Calculated properties

PBEsol predicts that calcium thiogallate (I4/m) has a bulk modulus of 23 GPa.

r²SCAN+U gives YCu3Pt4O12 (Im-3) a mean Bader charge (Y) of 2.29 e, a mean Bader charge (Cu) of 1.16 e, a mean Bader charge (Pt) of 1.57 e and a mean Bader charge (O) of -1.00 e.

r²SCAN+rVV10 predicts that Ba2PtUS6 (I4/m) has an electron mass (in the ab plane) of 48 m_e.

r2SCAN predicts that a (10-1) slab of α-tin(II) fluoride (outermost layer F, subsurface F, from the bulk band edges) has a surface ionization energy of 5.6 eV.

r²SCAN with spin–orbit coupling gives hole transport in ZnGaSnSb3 (Imm2) (remark: The undoped crystal's own electrons and holes change the coefficient by 10 μV/K or more up to 10¹⁹ per cm³ at 300 K, up to 10²⁰ at 600 K and up to 10²⁰ at 900 K, and the second set's often at heavier doping and lower temperature too. Those values, of which some even have their sign reversed, hang on the gap, and on giving electrons and holes the same relaxation time. r2SCAN can close a real gap) a highest power factor over relaxation time (300 K) of 4.1 ×10¹⁰ W/(m K² s), a highest power factor over relaxation time (600 K) of 15 ×10¹⁰ W/(m K² s) and a highest power factor over relaxation time (900 K) of 30 ×10¹⁰ W/(m K² s).

PBEsol with the coupling to phonons gives Ti2GaN (P63/mmc) a Sommerfeld coefficient γ of 4.90 mJ/(mol K²).

r²SCAN+rVV10 with HSE06 band edges gives an O_N center in lithium aluminium amide (P2_1/c) (crystallographic site 4e, x/a = 0.31, y/b = 0.24, z/c = 0.02) (remark: further charges may be stable) a transition level above valence band (+1/-1) of 3.75 eV and a transition level below conduction band (+1/-1) of 1.26 eV.

r²SCAN+rVV10 gives K3Tl2AgBr6 (C2/m) a field gradient Vzz (Tl) of 2.88 ×10²¹ V/m², a field gradient's asymmetry (Tl) of 0.20, a field gradient Vzz (Ag) of -1.07 ×10²¹ V/m² and a field gradient's asymmetry (Ag) of 0.04.